Calculated properties

We ran DFT (r2SCAN) on Zr3Ag4Zn2 [Cccm] and found that its real part of the dielectric constant at a wavelength of 633 nm is -12 and its ε<sub>2</sub> at 633 nm is 35.
When CuAg6Au5 [Immm] is calculated with DFT (r2SCAN), the real part of the dielectric constant at a wavelength of 633 nm is -14 and the ε<sub>2</sub> at 633 nm is 2.3.
We ran DFT (r2SCAN) on Co<sub>9</sub>MnTa<sub>2</sub> [P4/mmm] and found that its real part of the dielectric constant at a wavelength of 633 nm is 5.0 and its ε<sub>2</sub> at 633 nm is 33.
We ran DFT (r2SCAN) on CaAu2Al3 [C2/m] and found that its real part of the dielectric constant at a wavelength of 633 nm is -8.0 and its ε<sub>2</sub> at 633 nm is 13.
When Cu<sub>6</sub>MgO<sub>8</sub> [Fm-3m] is calculated with DFT (r2SCAN), the real part of the dielectric constant at a wavelength of 633 nm is 5.1 and the ε<sub>2</sub> at 633 nm is 5.8.
When ThReB₄ [Cmmm] is calculated with DFT (r2SCAN), the real part of the dielectric constant at a wavelength of 633 nm is 9.4 and the ε<sub>2</sub> at 633 nm is 15.
We ran DFT (r2SCAN) on Pd3Au2Bi2 [C2/m] and found that its real part of the dielectric constant at a wavelength of 633 nm is -4.6 and its ε<sub>2</sub> at 633 nm is 23.
When Zr4In2CN [P-3m1] is calculated with DFT (r2SCAN), the real part of the dielectric constant at a wavelength of 633 nm is 3.2 and the ε<sub>2</sub> at 633 nm is 21.
When AsAuCa [P6<sub>3</sub>/mmc] is calculated with DFT (r2SCAN), the real part of the dielectric constant at a wavelength of 633 nm is 21 and the ε<sub>2</sub> at 633 nm is 19.
When BaYPt10 [Pmmm] is calculated with DFT (r2SCAN), the real part of the dielectric constant at a wavelength of 633 nm is -9.2 and the ε<sub>2</sub> at 633 nm is 24.
When Nd<sub>2</sub>PbZn<sub>5</sub> [Cmcm] is calculated with DFT (r2SCAN), the real part of the dielectric constant at a wavelength of 633 nm is 0.74 and the ε<sub>2</sub> at 633 nm is 19.
When GeMnRh [P-62m] is calculated with DFT (r2SCAN), the real part of the dielectric constant at a wavelength of 633 nm is 5.6 and the ε<sub>2</sub> at 633 nm is 17.
We ran DFT (r2SCAN) on AgCaInZn [F-43m] and found that its real part of the dielectric constant at a wavelength of 633 nm is -24 and its ε<sub>2</sub> at 633 nm is 16.
We ran DFT (r2SCAN) on PdZnZr<sub>2</sub> [P4/mmm] and found that its real part of the dielectric constant at a wavelength of 633 nm is -4.7 and its ε<sub>2</sub> at 633 nm is 14.
When AlCuSr<sub>2</sub>Zn<sub>6</sub> [R-3m] is calculated with DFT (r2SCAN), the real part of the dielectric constant at a wavelength of 633 nm is -8.9 and the ε<sub>2</sub> at 633 nm is 24.
When Ag<sub>2</sub>NaSrTe<sub>4</sub> [I4mm] is calculated with r2SCAN+rVV10, the real part of the dielectric constant at a wavelength of 633 nm is 1.6 and the ε<sub>2</sub> at 633 nm is 1.2.
We ran DFT (r2SCAN) on Ca12Ag6Al [Im-3] and found that its real part of the dielectric constant at a wavelength of 633 nm is -9.8 and its ε<sub>2</sub> at 633 nm is 10.
We ran DFT (r2SCAN) on Nb5Ru6Au [Immm] and found that its real part of the dielectric constant at a wavelength of 633 nm is 15 and its ε<sub>2</sub> at 633 nm is 38.
We ran DFT (r2SCAN) on FeGa<sub>3</sub>Sr [Pm-3m] and found that its real part of the dielectric constant at a wavelength of 633 nm is 5.1 and its ε<sub>2</sub> at 633 nm is 28.
We ran r2SCAN+rVV10 on BrCl<sub>3</sub>Cu [P-1] and found that its real part of the dielectric constant at a wavelength of 633 nm is 2.3 and its ε<sub>2</sub> at 633 nm is 4.2.
When FePd<sub>6</sub>V [P4/mmm] is calculated with DFT (r2SCAN), the real part of the dielectric constant at a wavelength of 633 nm is -9.4 and the ε<sub>2</sub> at 633 nm is 30.
We ran DFT (r2SCAN) on MoTa<sub>2</sub> [I4/mmm] and found that its real part of the dielectric constant at a wavelength of 633 nm is 0.46 and its ε<sub>2</sub> at 633 nm is 22.
When Ca<sub>2</sub>In<sub>3</sub>Zn [Pmm2] is calculated with DFT (r2SCAN), the real part of the dielectric constant at a wavelength of 633 nm is -12 and the ε<sub>2</sub> at 633 nm is 25.
When Ca<sub>3</sub>Ga<sub>3</sub>Pd [C2/m] is calculated with DFT (r2SCAN), the real part of the dielectric constant at a wavelength of 633 nm is -7.6 and the ε<sub>2</sub> at 633 nm is 14.
We ran DFT (r2SCAN) on NiPrZn [P-62m] and found that its real part of the dielectric constant at a wavelength of 633 nm is 0.00 and its ε<sub>2</sub> at 633 nm is 19.
When Al<sub>3</sub>Au<sub>4</sub>Y [P4/mmm] is calculated with DFT (r2SCAN), the real part of the dielectric constant at a wavelength of 633 nm is -13 and the ε<sub>2</sub> at 633 nm is 16.
When MoGaAl [P-1] is calculated with DFT (r2SCAN), the real part of the dielectric constant at a wavelength of 633 nm is 11 and the ε<sub>2</sub> at 633 nm is 23.
When TbOsB4 [Pbam] is calculated with DFT (r2SCAN), the real part of the dielectric constant at a wavelength of 633 nm is 9.7 and the ε<sub>2</sub> at 633 nm is 12.
We ran DFT (r2SCAN) on Au<sub>3</sub>Ga<sub>3</sub>La [Pmmn] and found that its real part of the dielectric constant at a wavelength of 633 nm is -7.0 and its ε<sub>2</sub> at 633 nm is 19.
When Au<sub>4</sub>Ba<sub>3</sub>Zn<sub>7</sub> [C2/m] is calculated with DFT (r2SCAN), the real part of the dielectric constant at a wavelength of 633 nm is -8.8 and the ε<sub>2</sub> at 633 nm is 17.
When Cu<sub>2</sub>Pt<sub>3</sub> [R-3m] is calculated with DFT (r2SCAN), the real part of the dielectric constant at a wavelength of 633 nm is -14 and the ε<sub>2</sub> at 633 nm is 17.
We ran r2SCAN+rVV10 on La<sub>2</sub>ScTe<sub>4</sub>Y [P2/m] and found that its real part of the dielectric constant at a wavelength of 633 nm is -0.54 and its ε<sub>2</sub> at 633 nm is 3.5.